compound, space group, theory, result, measured
Ta2AlC MAX phase, -, r²SCAN, mean linear thermal expansion (100 K) 3.1 ppm/K; mean linear thermal expansion (200 K) 5.1 ppm/K; mean linear thermal expansion (300 K) 6.0 ppm/K; mean linear thermal expansion (400 K) 6.5 ppm/K; mean linear thermal expansion (500 K) 6.8 ppm/K; mean linear thermal expansion (700 K) 7.1 ppm/K, "linear thermal expansion coefficient 8 10⁻⁶/K (211 MAX phase, polycrystal, dilatometry)"
L12 Mn3Ir, -, r²SCAN, mean linear thermal expansion (1000 K) 11.8 ppm/K; mean linear thermal expansion (1300 K) 11.9 ppm/K, -
wurtzite-derived MgGeN2, -, r²SCAN, mean linear thermal expansion (1000 K) 7.0 ppm/K; mean linear thermal expansion (1300 K) 7.1 ppm/K, -
tetragonal Ga2Te5, I4/m, r2SCAN+rVV10, mean linear thermal expansion (1000 K) 12.3 ppm/K; mean linear thermal expansion (1300 K) 12.3 ppm/K, -
β-Ga2O3, C2/m, r²SCAN, mean linear thermal expansion (100 K) 1.5 ppm/K; mean linear thermal expansion (200 K) 3.8 ppm/K; mean linear thermal expansion (300 K) 5.3 ppm/K; mean linear thermal expansion (400 K) 6.1 ppm/K; mean linear thermal expansion (500 K) 6.6 ppm/K; mean linear thermal expansion (700 K) 7.1 ppm/K, linear thermal expansion coefficient 7 10⁻⁶/K
orthorhombic CaF2, -, r²SCAN, mean linear thermal expansion (100 K) 10.2 ppm/K; mean linear thermal expansion (200 K) 17.3 ppm/K; mean linear thermal expansion (300 K) 19.8 ppm/K; mean linear thermal expansion (400 K) 21.0 ppm/K; mean linear thermal expansion (500 K) 21.0 ppm/K, CaF2 (Fm-3m): linear thermal expansion coefficient 18.9 10⁻⁶/K (Kodak Irtran 3)
alpha-MoO3, Pnma, r2SCAN+rVV10, mean linear thermal expansion (100 K) 10.8 ppm/K; mean linear thermal expansion (200 K) 14.7 ppm/K; mean linear thermal expansion (300 K) 15.9 ppm/K; mean linear thermal expansion (400 K) 16.4 ppm/K, -
monoclinic YOF, P21/c, r²SCAN, mean linear thermal expansion (1000 K) 8.5 ppm/K, -
α-WB, -, r²SCAN, mean linear thermal expansion (1000 K) 6.9 ppm/K; mean linear thermal expansion (1300 K) 7.0 ppm/K, -
rhombohedral Ni3TeO6, R3, r2SCAN+U, mean linear thermal expansion (1000 K) 9.6 ppm/K; mean linear thermal expansion (1300 K) 9.7 ppm/K, -
cubic ordered InAs0.875P0.125, F-43m, r2SCAN+rVV10, mean linear thermal expansion (100 K) 2.1 ppm/K; mean linear thermal expansion (200 K) 4.4 ppm/K; mean linear thermal expansion (300 K) 5.1 ppm/K; mean linear thermal expansion (400 K) 5.4 ppm/K; mean linear thermal expansion (500 K) 5.5 ppm/K; mean linear thermal expansion (700 K) 5.6 ppm/K, -
Nb3Se4, P63/m, r²SCAN, mean linear thermal expansion (100 K) 6.1 ppm/K; mean linear thermal expansion (200 K) 8.6 ppm/K; mean linear thermal expansion (300 K) 9.2 ppm/K; mean linear thermal expansion (400 K) 9.5 ppm/K; mean linear thermal expansion (500 K) 9.7 ppm/K; mean linear thermal expansion (700 K) 9.9 ppm/K, -